Task: estimate the PBEsol+D3(BJ) result for Ag6HgGa (space group P4/mmm).
Answer: unit cell volume 130.1 Å³ and number of formula units Z 1

Task: estimate the DFT (r2SCAN) result for ZrTi2O (space group Cmmm).
Answer: unit cell volume 118.4 Å³ and number of atoms in the cell 8

Task: estimate the DFT (LDA) result for GeLi2 (space group Cmcm, #63).
Answer: unit cell volume (12 atoms) 171.7 Å³

Task: estimate the MS-B86bl result for chalcopyrite BeN2Si.
Answer: unit cell volume 135.5 Å³ and number of atoms in the cell 16

Q: What does r2SCAN+rVV10 give for monoclinic Cr5Te8?
A: The unit cell volume is 656.8 Å³ and the number of atoms in the cell is 26.

Task: estimate the MACE-MPA-0 (machine-learned potential) result for CoAg (space group Cmmm).
Answer: unit cell volume (Z = 2) 59.38 Å³ and volume per atom 14.84 Å³

Task: estimate the hybrid DFT (HSE06) result for Hf3Zr2WN6 (space group P3m1).
Answer: unit cell volume (12 atoms) 136.5 Å³

Task: estimate the vdW-DF-cx result for CdSc2 (space group Cmcm, #63).
Answer: unit cell volume (12 atoms) 261.8 Å³